First-principles data

- GaIn₅N₆ (P2/m, #10): HSE12 calculated smallest direct gap 1.661 eV
- GaNiTa (F-43m, #216), under biaxial strain of -1% in the (001) plane: PBEsol calculated smallest direct gap 0.194 eV
- LaCsSeTe (R3m): DSH calculated smallest direct gap 3.452 eV
- Zn₂MgTe₃ (P31m, #157): evGW@r2SCAN calculated smallest direct gap 2.850 eV
- LuAgS2 (I41md): HSE06 calculated smallest direct gap 3.167 eV, hole effective mass mh* harmonically averaged over directions 0.512 m₀
- Al₅PAs₂Sb₂ (Imm2, #44): HSE12s calculated smallest direct gap 1.571 eV, hole effective mass mh* harmonically averaged over directions 0.254 m₀, Hill shear modulus 41.17 GPa, modulus of elasticity (Hill average) 103.4 GPa, Poisson's ratio from the Hill-averaged bulk and shear moduli 0.256, empirical-model Hv 6.217 GPa
- 33R-silicon carbide, external pressure of 8 GPa: HSE06 calculated smallest direct gap 4.178 eV; vs observed: SiC (cubic, F-43m) at ambient pressure: smallest direct gap 6.0 eV (300 K)
- ZnLiKTe₂ (I-4m2, #119): HSE06 calculated smallest direct gap 2.447 eV
- AsOF (P2₁, #4), under biaxial strain of +1% in the (010) plane, other dimensions fixed: HSE06+D3(BJ) calculated smallest direct gap 5.671 eV
- AlInTe₃ (P2₁/m, #11), +1.2% shear deformation between [010] and [001]: HSE06+D3 calculated smallest direct gap 1.297 eV, strain energy 0.078 meV atom⁻¹, shear component of the stress tensor 0.059 GPa
- Pb₂HgBr₄ (C2/m, #12): HSE12s calculated smallest direct gap 1.980 eV
- BiIn₂SbS₆ (Pmn2₁, #31), under biaxial strain of +1.5% in the (100) plane, other dimensions fixed: r2SCAN calculated smallest direct gap 1.965 eV